r2SCAN+rVV10 gives Na2O2 (Pa-3, #205) a volume of the unit cell (16 atoms) of 212.0 Å³.
PBEsol predicts that Na2IrO3 (C2/m, #12) has a volume of the unit cell (24 atoms) of 270.5 Å³ and a volume per atom of 11.27 Å³.
r2SCAN gives ZrV2CN2 (P3m1) a volume of the unit cell (Z = 1) of 59.60 Å³.
r2SCAN gives La2Ni3MnSi4 (P-4m2, #115) a volume of the unit cell of 165.9 Å³ and a number of formula units Z of 1.
LDA gives TiVO4 (Cmcm, #63) (remark: doubtful) a volume of the unit cell of 274.5 Å³ and a number of atoms in the cell of 24.
AM05 predicts that CuPt-type PtAg has a volume of the unit cell (hexagonal axes) of 92.84 Å³ and a number of atoms in the cell of 6.
r2SCAN predicts that Sr2P4O12·6H2O (P-1, #2) has a volume of the unit cell of 376.6 Å³ and a number of atoms in the cell of 36.
PET-OMAD-S+D3(BJ) (machine-learned potential) predicts that YScGaN3 (P3m1, #156) has a volume of the unit cell of 67.79 Å³, a number of atoms in the cell of 6 and a volume per atom of 11.30 Å³.
PET-OMat-S (machine-learned potential) predicts that AlGa3H12 (R-3m, #166) has a volume of the unit cell (hexagonal axes) of 598.6 Å³ and a number of formula units Z of 3.
SOGGA gives MgTe (F-43m) a volume of the unit cell (8 atoms) of 265.4 Å³ and a volume per atom of 33.17 Å³.
r2SCAN predicts that VAs (Cmcm) has a volume of the unit cell (8 atoms) of 131.0 Å³.
LDA predicts that Sc2GeTe (R3m, #160) has a volume of the unit cell (hexagonal axes, 12 atoms) of 262.8 Å³.
r2SCAN gives CdTe (R3m) a volume of the unit cell (hexagonal axes) of 634.8 Å³, a number of formula units Z of 9 and a volume per atom of 35.27 Å³.
PBEsol gives Ru2Ga3 (P63/mmc, #194) a volume of the unit cell of 153.4 Å³, a number of formula units Z of 2 and a volume per atom of 15.34 Å³.
PET-OMat-S (machine-learned potential) gives Si5Ge4Sn (Imm2, #44) a volume of the unit cell of 461.4 Å³ and a number of atoms in the cell of 20.
SevenNet-l3i5 (machine-learned potential) gives gamma-TiCu (P4/nmm, #129) a volume of the unit cell of 57.54 Å³ and a number of atoms in the cell of 4.
PBEsol predicts that ZrPdAgSn (F-43m, #216) has a volume of the unit cell (Z = 4) of 291.7 Å³ and a volume per atom of 18.23 Å³.
SOGGA predicts that WAlSe4 (Cmmm, #65) has a volume of the unit cell (Z = 2) of 258.8 Å³.
r2SCAN+rVV10 predicts that Bi4O5S (Pmn21, #31) has a volume of the unit cell of 344.4 Å³, a number of atoms in the cell of 20 and a volume per atom of 17.22 Å³.
PBEsol gives BaPdZn2Si (I4mm) a volume of the unit cell (10 atoms) of 199.7 Å³.
MACE-MPA-0 (machine-learned potential) predicts that LuHfNO2 (I212121, #24) has a volume of the unit cell (Z = 4) of 258.6 Å³ and a volume per atom of 12.93 Å³.
PBEsol gives HfZr4In (P4/mmm, #123) a volume of the unit cell (Z = 1) of 131.8 Å³.
r2SCAN gives delta-AuSn (P63/mmc, #194) a volume of the unit cell (Z = 2) of 92.00 Å³ and a volume per atom of 23.00 Å³.
PBEsol gives Pd5S (P-1) a volume of the unit cell of 86.53 Å³, a number of atoms in the cell of 6 and a volume per atom of 14.42 Å³.